First-principles data

With DFT (r2SCAN), we obtain for Ga5As2PS3 (Pmm2) an elastic constant (C44) of 30.7 GPa, an elastic constant (C55) of 45.3 GPa and an elastic constant (C66) of 16.0 GPa. Calculations on orthorhombic Fe3Pt4Ga (No. 47) with DFT (r2SCAN) yield an elastic constant (C11) of 314 GPa, an elastic constant (C12) of 159 GPa, an elastic constant (C13) of 160 GPa, an elastic constant (C22) of 290 GPa, an elastic constant (C23) of 179 GPa and an elastic constant (C33) of 279 GPa. With r2SCAN+rVV10, we obtain for BaMgSnAs2 (Cmc21) an elastic constant (C11) of 77.9 GPa, an elastic constant (C12) of 23.8 GPa, an elastic constant (C13) of 17.9 GPa, an elastic constant (C22) of 47.5 GPa, an elastic constant (C23) of 34.0 GPa and an elastic constant (C33) of 74.8 GPa. Calculations on triclinic Gd3Y5O12 (No. 1) with DFT (r2SCAN) yield an elastic constant (C24) of 0.1 GPa, an elastic constant (C25) of 0.2 GPa, an elastic constant (C26) of -8.9 GPa, an elastic constant (C34) of 0.4 GPa, an elastic constant (C35) of 0.4 GPa and an elastic constant (C36) of 8.8 GPa. Calculations on Cu5AuZn4 (P4/mmm) with DFT (r2SCAN) yield an elastic constant (C11) of 144 GPa, an elastic constant (C12) of 138 GPa, an elastic constant (C13) of 136 GPa, an elastic constant (C33) of 154 GPa, an elastic constant (C44) of 90.3 GPa and an elastic constant (C66) of 92.8 GPa. With DFT (r2SCAN), we obtain for monoclinic SrZr(PO4)2 (No. 12) an elastic constant (C11) of 87.0 GPa, an elastic constant (C12) of 45.6 GPa, an elastic constant (C13) of 28.7 GPa, an elastic constant (C22) of 198 GPa, an elastic constant (C23) of 59.3 GPa and an elastic constant (C33) of 116 GPa. Calculations on Ag3SF (R3) with DFT (r2SCAN) yield an elastic constant (C11) of 65.5 GPa, an elastic constant (C12) of 42.0 GPa, an elastic constant (C13) of 42.2 GPa, an elastic constant (C33) of 58.3 GPa, an elastic constant (C44) of 12.2 GPa and an elastic constant (C14) of 5.0 GPa. With DFT (r2SCAN), we obtain for CaNiAl2 (Cmcm) an elastic constant (C44) of 39.7 GPa, an elastic constant (C55) of 78.3 GPa and an elastic constant (C66) of 43.3 GPa. With r2SCAN+rVV10, we obtain for C6H4BO2Cl (C2/c) an elastic constant (C44) of 1.1 GPa, an elastic constant (C55) of 3.2 GPa, an elastic constant (C66) of 2.2 GPa, an elastic constant (C15) of -0.7 GPa, an elastic constant (C25) of 1.0 GPa and an elastic constant (C35) of -1.7 GPa. With r2SCAN+rVV10, we obtain for C5H6O6U (P21/c) an elastic constant (C44) of 15.6 GPa, an elastic constant (C55) of 30.0 GPa, an elastic constant (C66) of 5.4 GPa, an elastic constant (C15) of 20.8 GPa, an elastic constant (C25) of 5.0 GPa and an elastic constant (C35) of 22.5 GPa. With r2SCAN+rVV10, we obtain for monoclinic CuSO3 (No. 12) an elastic constant (C44) of 15.9 GPa, an elastic constant (C55) of 13.6 GPa, an elastic constant (C66) of 29.1 GPa, an elastic constant (C15) of 0.0 GPa, an elastic constant (C25) of -5.0 GPa and an elastic constant (C35) of 3.5 GPa. With r2SCAN+rVV10, we obtain for triclinic C11H13N3O9Zn (No. 2) an elastic constant (C11) of 26.5 GPa, an elastic constant (C12) of 19.3 GPa, an elastic constant (C13) of 13.8 GPa, an elastic constant (C22) of 62.2 GPa, an elastic constant (C23) of 22.9 GPa and an elastic constant (C33) of 56.2 GPa.